Calculated properties

Within PBEsol, Sc2CuGe2 (C2/m) is found to have a volume of the unit cell of 339.5 Å³ and a number of atoms in the cell of 20.